| Formula | Functional | Remark | Result |
|---|---|---|---|
| amorphous LaTaO4 on GaN | r²SCAN with hybrid band edges | a learned potential made the glass | valence band discontinuity (barrier for holes) 0.960 eV |
| a-Lu0.9Si0.1O1.55 gate dielectric on GaN | r²SCAN with hybrid band edges | a learned potential made the glass | valence band discontinuity (barrier for holes) 1.169 eV |
| hexagonal Ru(10-10)/orthorhombic Bi2GeO5(110) stack | r²SCAN+rVV10 with HSE06 band edges | this method failed a lab check: a barrier's change between two metals on one substrate | Schottky barrier height for holes 2.62 eV |
| crystalline Ni3Pt/a-ZrO2 gate stack | r²SCAN with HSE06 band edges | a learned potential made the glass; doubtful | Schottky barrier height for holes 3.312 eV |
| crystalline PtRu/a-HfSiO4 gate stack | r²SCAN with HSE06 band edges | a learned potential made the glass; doubtful | Schottky barrier height for holes 3.54 eV |
| monolayer BiOCl on RhTe2 | r²SCAN+rVV10 with HSE06 band edges | this method failed a lab check: a barrier's change between two contacts, against spectra | Schottky barrier height for holes 3.08 eV |
| CdPt/a-HfO2 gate stack | r²SCAN with HSE06 band edges | a learned potential made the glass; doubtful | Schottky barrier height for holes 3.647 eV |
| Pd3In/a-SiO2 gate stack | r²SCAN with HSE06 band edges | a learned potential made the glass; doubtful | Schottky barrier height for holes 4.74 eV |
| crystalline Mo3Hf/a-Al2O3 gate stack | r²SCAN with HSE06 band edges | a learned potential made the glass; doubtful | Schottky barrier height for holes 4.166 eV |
| crystalline Ta3TiN4 on amorphous HfO2 with 7 O/nm² between them | r²SCAN with HSE06 band edges | a learned potential made the glass; doubtful | Schottky barrier height for holes 3.115 eV |
| largely disordered HfSr/a-ZrO2 gate stack | r²SCAN with HSE06 band edges | a learned potential made the glass; doubtful | Schottky barrier height for holes 4.414 eV |
| crystalline Nb3W/a-HfO2 gate stack, with 7 O/nm² at the interface | r²SCAN with HSE06 band edges | a learned potential made the glass; doubtful | Schottky barrier height for holes 3.756 eV |